{"compound": "Ba2NiC2", "space_group": "P-3m1", "method": "DFT (r2SCAN)", "CIELAB lightness L*": 66, "color coordinate a*": -2, "CIELAB b*": -2, "chroma C*": 3}
{"compound": "Zr-Pt-Ag compound ZrPt2Ag", "space_group": "I4/mmm", "method": "DFT (r2SCAN)", "CIELAB lightness L*": 79, "color coordinate a*": -2, "CIELAB b*": -1, "chroma C*": 2}
{"compound": "Pd6Au5Ge", "space_group": "Immm", "method": "DFT (r2SCAN)", "CIELAB lightness L*": 81, "color coordinate a*": 1, "CIELAB b*": 6, "chroma C*": 6}
{"compound": "Ba-Pt-Al compound BaPt2Al9", "space_group": "I4_1/amd", "method": "DFT (r2SCAN)", "CIELAB lightness L*": 83, "color coordinate a*": 1, "CIELAB b*": -1, "chroma C*": 1}
{"compound": "Zr-Ir-Zn compound Zr6IrZn", "space_group": "R-3", "method": "DFT (r2SCAN)", "CIELAB lightness L*": 83, "color coordinate a*": -1, "CIELAB b*": 5, "chroma C*": 5}
{"compound": "magnesium iridium tin boride Mg2Ir5SnB2", "space_group": "P4/mbm", "method": "DFT (r2SCAN)", "CIELAB lightness L*": 75, "color coordinate a*": -4, "CIELAB b*": 2, "chroma C*": 5}
{"compound": "1T-TaSe2", "space_group": "P-3m1", "method": "r2SCAN+rVV10", "CIELAB lightness L*": 67, "color coordinate a*": 7, "CIELAB b*": 24, "chroma C*": 25}
{"compound": "Sr-La-Ga compound SrLa2Ga6", "space_group": "P6/mmm", "method": "DFT (r2SCAN)", "CIELAB lightness L*": 70, "color coordinate a*": 2, "CIELAB b*": -4, "chroma C*": 5}
{"compound": "Ba-Zn-Bi compound BaZnBi2", "space_group": "P4/nmm", "method": "r2SCAN+rVV10", "CIELAB lightness L*": 70, "color coordinate a*": -1, "CIELAB b*": -12, "chroma C*": 12}
{"compound": "La-Rh-Zn compound La3Rh7Zn2", "space_group": "R-3m", "method": "DFT (r2SCAN)", "CIELAB lightness L*": 81, "color coordinate a*": -1, "CIELAB b*": 4, "chroma C*": 4}
{"compound": "W-Rh-Pt compound WRh3Pt", "space_group": "P-1", "method": "DFT (r2SCAN)", "CIELAB lightness L*": 87, "color coordinate a*": 0.00, "CIELAB b*": 1, "chroma C*": 1}
{"compound": "Cu8Zn2Si", "space_group": "C2/m", "method": "DFT (r2SCAN)", "CIELAB lightness L*": 85, "color coordinate a*": 7, "CIELAB b*": 17, "chroma C*": 19}
{"compound": "Nb5Rh4Zn", "space_group": "P4/mmm", "method": "DFT (r2SCAN)", "CIELAB lightness L*": 83, "color coordinate a*": -1, "CIELAB b*": 2, "chroma C*": 2}
{"compound": "palladium platinum antimonide Pd2Pt5Sb", "space_group": "Pbam", "method": "DFT (r2SCAN)", "CIELAB lightness L*": 83, "color coordinate a*": 1, "CIELAB b*": 3, "chroma C*": 3}
{"compound": "Rh-Pt-Zn compound Rh6PtZn", "space_group": "C2/m", "method": "DFT (r2SCAN)", "CIELAB lightness L*": 91, "color coordinate a*": 0.00, "CIELAB b*": 3, "chroma C*": 3}
{"compound": "Ni-Pt-Zn compound Ni2Pt3Zn", "space_group": "P4/mmm", "method": "DFT (r2SCAN)", "CIELAB lightness L*": 83, "color coordinate a*": -1, "CIELAB b*": 0.00, "chroma C*": 1}
{"compound": "NbTeSe2", "space_group": "P2/m", "method": "r2SCAN+rVV10", "CIELAB lightness L*": 73, "color coordinate a*": 3, "CIELAB b*": 15, "chroma C*": 16}
{"compound": "Nb-Ni-Ga compound Nb2Ni9Ga", "space_group": "P4/mmm", "method": "DFT (r2SCAN)", "CIELAB lightness L*": 83, "color coordinate a*": 0.00, "CIELAB b*": 0.00, "chroma C*": 0.00}
{"compound": "zirconium niobium carbide Zr2NbC2", "space_group": "C2/m", "method": "DFT (r2SCAN)", "CIELAB lightness L*": 71, "color coordinate a*": 1, "CIELAB b*": 0.00, "chroma C*": 1}
{"compound": "samarium nickel phosphide SmNiP", "space_group": "P6_3/mmc", "method": "DFT (r2SCAN)", "CIELAB lightness L*": 66, "color coordinate a*": 6, "CIELAB b*": 8, "chroma C*": 10}
{"compound": "W-Ni-Zn compound WNi5Zn4", "space_group": "P4/mmm", "method": "DFT (r2SCAN)", "CIELAB lightness L*": 81, "color coordinate a*": -1, "CIELAB b*": 11, "chroma C*": 11}
{"compound": "Ta-Cu-Zn compound TaCuZn", "space_group": "I4mm", "method": "DFT (r2SCAN)", "CIELAB lightness L*": 71, "color coordinate a*": 7, "CIELAB b*": 1, "chroma C*": 7}
{"compound": "La12YAl3", "space_group": "P4/mmm", "method": "DFT (r2SCAN)", "CIELAB lightness L*": 87, "color coordinate a*": -1, "CIELAB b*": 2, "chroma C*": 2}
{"compound": "Ba-La-Au-Sn compound BaLaAu2Sn2", "space_group": "P-3m1", "method": "DFT (r2SCAN)", "CIELAB lightness L*": 69, "color coordinate a*": 6, "CIELAB b*": 5, "chroma C*": 8}